Simulation summary

DFT (r2SCAN) gives MnCaAs [P4/nmm] a volume of the unit cell of 125.2 Å³, a number of atoms in the cell of 6 and a volume per atom of 20.86 Å³.
MACE-MPA-0 (machine-learned potential) gives Mo$_2$TaTi [C2/m] a volume of the unit cell (8 atoms) of 131.3 Å³.
rSCAN gives B$_2$NP [Pmn2$_1$] a volume of the unit cell of 68.80 Å³ and a number of atoms in the cell of 8.
DFT (r2SCAN) gives PuLiKS$_3$ [Cmcm] a volume of the unit cell of 585.4 Å³, a number of formula units Z of 4 and a volume per atom of 24.39 Å³.
hybrid DFT (HSE06) gives Hf$_2$GeSeS$_4$ [P3m1] a volume of the unit cell of 215.0 Å³ and a number of formula units Z of 1.
DFT (PBEsol) predicts that Li$_4$W$_3$Ta$_3$ [Amm2] has a volume of the unit cell (20 atoms) of 326.9 Å³.
r2SCAN+rVV10 gives C$_8$H$_8$O$_3$ [Cc] a volume of the unit cell (Z = 4) of 686.3 Å³.
WC gives Nb$_4$VN$_5$ [P-6m2] a volume of the unit cell (Z = 1) of 103.3 Å³.
optB88-vdW gives C5As4 [R3c] a volume of the unit cell (hexagonal axes) of 1227 Å³ and a number of formula units Z of 6.
hybrid DFT (HSE06) predicts that Ba5Sb2OSe [P4/mmm] has a volume of the unit cell of 333.8 Å³ and a number of atoms in the cell of 9.
DFT (r2SCAN) gives Th$_3$Y$_3$H$_8$F$_{13}$ [R3m] a volume of the unit cell (hexagonal axes) of 1186 Å³ and a number of atoms in the cell of 81.
HSEsol gives BeB$_2$S$_4$ [I-4] a volume of the unit cell of 191.9 Å³ and a number of formula units Z of 2.